Calculations on ordered Mg0.5Cd0.5Te [No. 38] with PET-OMAD-S (machine-learned potential) yield a cell volume V (16 atoms) of 540.7 Å³ and a volume per atom of 33.79 Å³.
With DFT-HSE06, we obtain for LuHfTaO6 [No. 9] a cell volume V (72 atoms) of 837.4 Å³.
Calculations on MnZn4 [No. 229] with DFT-r2SCAN (remark: not the ground state) yield a cell volume V of 189.0 Å³ and a number of atoms in the cell of 10.
Calculations on CaMg2Ir [No. 63] with DFT-PBEsol yield a cell volume V (Z = 4) of 345.7 Å³.
Calculations on KW2SbO8 [No. 1] with DFT-r2SCAN yield a cell volume V of 187.0 Å³ and a number of atoms in the cell of 12.
Calculations on SrAg5 [No. 191] with DFT-HSE06 yield a cell volume V (6 atoms) of 134.0 Å³.
With DFT-PBEsol, we obtain for SnGe2S3 [No. 164] a cell volume V (Z = 1) of 123.1 Å³ and a volume per atom of 20.51 Å³.
Calculations on AuSn5As4 [I4/mmm] with DFT-r2SCAN yield a cell volume V of 472.6 Å³ and a number of formula units Z of 2.
Calculations on GdCd4O(BO3)3 [No. 8] with optB88-vdW yield a cell volume V of 439.9 Å³, a number of formula units Z of 2 and a volume per atom of 12.22 Å³.
With SCAN+rVV10, we obtain for Ba4MgO5 [No. 87] a cell volume V (20 atoms) of 368.9 Å³.
With r2SCAN+U, we obtain for Lu2VO5 [No. 63] a cell volume V of 396.2 Å³, a number of atoms in the cell of 32 and a volume per atom of 12.38 Å³.
Calculations on NiPd2Pt [No. 12] with DFT-r2SCAN yield a cell volume V of 113.3 Å³ and a number of formula units Z of 2.